First-principles data

| Crystal | Symmetry | Case | Theory | Remark | Result |
|---|---|---|---|---|---|
| LaSn2 | #65 | - | PBEsol+SOC | - | ρ(300 K) 37.0 μΩ-cm |
| Li5AlO4 | Pbca | N on O's site, site 8c at 0.01 0.51 0.75 | r2SCAN with HSE06 band edges | - | zero-phonon line for electron capture in charge state 0 3.32 eV; Franck-Condon shift dFC for capture of an electron by a center of charge 0 1.06 eV; average phonon energy for electron capture in charge state 0 81 meV; lower bound on the Huang–Rhys factor S for electron capture in charge state 0 13.1; Eem (radiative e⁻ capture, initial charge 0) 2.27 eV |
| Ca4In2Sn5 | P2/m | - | r2SCAN meta-GGA | - | distance between nearest indium atoms 2.91 Å; dNN(In–Sn) 3.01 Å; distance between nearest tin atoms 3.17 Å; dNN(Ca–Sn) 3.29 Å |
| orthorhombic RuGa2 (001) covered by hexagonal Mg (0001) | - | - | r2SCAN+rVV10 with HSE06 band edges | this method failed a lab check: a barrier's change between two metals on one substrate | n-SBH 0.691 eV; p-SBH -0.102 eV |